Computed values

| Formula | Symmetry | Method | Remark | Result |
|---|---|---|---|---|
| TiWGe | Pnma | DFT-r2SCAN | - | cell volume V 189.7 Å³; number of formula units Z 4 |
| Cu2LuLaO2Te2 | P4mm | DFT-r2SCAN | - | unit cell volume (8 atoms) 153.9 Å³ |
| InAgTb | P6_3/mmc | DFT-r2SCAN | - | volume of the conventional unit cell (6 atoms) 140.6 Å³; volume per atom 23.43 Å³ |
| HgCd4S5 | Imm2 | DFT-r2SCAN | - | unit cell volume 511.9 Å³; number of formula units Z 2 |
| calcite-type CdCO3 | - | DFT-PBEsol | - | cell volume V (hexagonal axes, Z = 6) 344.7 Å³ |
| scheelite-type ZnCaF4 | - | vdW-DF3-opt2 | - | conventional cell volume 307.0 Å³; number of atoms in the cell 24 |
| NiGd | Cmcm | vdW-DF2 | - | unit cell volume 177.8 Å³; number of formula units Z 4 |
| Nb2Ti3Co3Li4O16 | Cm | r2SCAN+U | - | conventional cell volume (Z = 2) 593.6 Å³ |
| ZnMg2Te | Fm-3m | r2SCAN+rVV10 | - | unit-cell volume (16 atoms) 360.5 Å³ |
| Zn3SiO5 | P4/nmm | DFT-PBE | - | cell volume V (Z = 2) 198.0 Å³; volume per atom 11.00 Å³ |
| Pt2FeCo | I-4m2 | AM05 | not the ground state | unit cell volume (8 atoms) 103.8 Å³ |
| ZnLi2SiS4 | I-4 | PET-OMat-S (machine-learned potential) | - | unit cell volume 316.0 Å³; number of formula units Z 2 |